Calculated properties

compound; space group; theory; remark; result
Hf2Ni; #12; DFT-r2SCAN; -; ρ × λ (worst axis) 20.1 ×10⁻¹⁶ Ω m²
C2/m TaAs2 (20-1) deposited on P63/mmc CuAlO2 (10-10); -; r²SCAN+rVV10 with HSE06 band edges; this method failed a lab check: a barrier's change between two metals on one substrate; "electron Schottky barrier 1.38 eV; hole Schottky barrier 2.13 eV"
AlGaN2 (0001)–Bi interface; -; DFT-r2SCAN; -; interfacial energy per unit area (γ_int) 1.46 J/m2
SrPdCuGa; #160; DFT-r2SCAN; -; "electric field gradient Vzz at Ga 11.8 ×10²¹ V/m²; Ga quadrupolar asymmetry parameter ηQ 0.00; Ga quadrupolar coupling magnitude 48.7 MHz; highest Ga NQR frequency 24.3 MHz"